DFT results

Crystal; Functional; r²SCAN mean hole effective mass m_h* [m0]; Electron density-of-states effective mass [m0]; Electron effective mass in the lightest direction [m0]; Largest principal value of the conduction-band effective mass tensor [m0]; CB to CB+1 separation ΔE at the CBM k-point [eV]; Hole density-of-states effective mass [m0]
α-GaLiO₂; a calculation of effective masses (r2SCAN on HSE06's structure, without spin-orbit coupling); 1.56; 0.43; 0.38; 0.58; 2.99; 11.04
γ-Mg₂GeO₄; a calculation of effective masses (r2SCAN on HSE06's structure, without spin-orbit coupling); 2.55; 0.35; 0.36; 0.36; 1.50; 8.22